DFT results

OFR2 gives a Sn substitutional on Pd in CsCl-type PdAl (x_Sn = 3.12%) a D(E) averaged from about 0.4 eV below to about 0.4 eV above EF of 0.311 states/eV per atom.
DFT (r2SCAN) gives Ru2Si/Si (001), with N segregation an interfacial energy γ of -0.31 J/m2.
DFT (r2SCAN) predicts that Ni2PtZn2 [C2/m] has a smallest nickel–nickel separation d_min of 2.51 Å, a smallest zinc–zinc separation d_min of 2.53 Å and a nearest-neighbour Ni–Pt distance of 2.59 Å.
r2SCAN shifted to the HSE06 gap + spin-orbit coupling gives the thallium lead osmium oxide Tl2PbOsO6 [R-3] a n(0) of 3.93, an optical permittivity ε_opt of 15.4, a refractive index at a wavelength of 589 nm of 2.60, a zero-frequency electronic birefringence Δn(0) of 0.097, a birefringence (λ = 589 nm) of 0.144 and a direct absorption onset at α = 1 μm⁻¹ of 0.81 eV.
r2SCAN + spin-orbit coupling gives the samarium nitride SmN [Fm-3m] (remark: The undoped crystal's own electrons and holes change the coefficient by 10 μV/K or more up to 10¹⁹ per cm³ at 300 K, up to 10²⁰ at 600 K and up to 10²⁰ at 900 K, and the second set's often at heavier doping and lower temperature too. Those values, of which some even have their sign reversed, hang on the gap, and on giving electrons and holes the same relaxation time. r2SCAN usually makes a gap too narrow. In the DFT code and without spin-orbit coupling, HSE06 gives these bands a gap of 0.65 eV) an undoped Seebeck coefficient at 300 K of -207 μV/K, an undoped Seebeck coefficient at 600 K of -100 μV/K and an undoped Seebeck coefficient at 900 K of -59 μV/K.
DFT (r2SCAN) gives Ni5RuZn6 [Cmmm] an ε2^inter(3 eV) of 8.4 and an ε2^inter(5 eV) of 9.9.
DFT (r2SCAN) predicts that the strontium calcium zinc fluoride SrCaZn2F8 [I-4] (300 K) has a κph of 1.6 W/(m·K), a lattice thermal conductivity without isotope scattering of 1.6 W/(m·K), a polycrystalline lattice thermal conductivity (100 nm grain size) of 1.5 W/(m·K), a thermal diffusivity of the lattice of 0.61 mm²/s, a volumetric heat capacity at constant volume of 2.68 MJ/(m³ K) and a specific-heat-weighted anharmonic phonon linewidth in percent of frequency of 6.6.
r2SCAN+rVV10 gives the Fm-3m BaSe (100)/Pnma Ca2Ge (100) interface a work of separation W_sep of 0.982 J/m2, a minimum interfacial distance of 2.79 Å and an interfacial dipole energy of -0.00365 eV.